DFT results

We ran r²SCAN on trigonal Ba14Rh3Ag6 intermetallic [#156] and found that its energy above hull is 51 meV/atom, its cohesive energy is 2.89 eV/atom, its states at Fermi level is 0.65 per eV per atom, its unenhanced Sommerfeld coefficient is 35.2 mJ/(mol K²) and its density is 5.10 g/cm³.
We ran PBEsol+DMFT on orthorhombic NbInSn intermetallic [#63] and found that its electronic heat capacity coefficient γ is 3.057 mJ/(mol K²).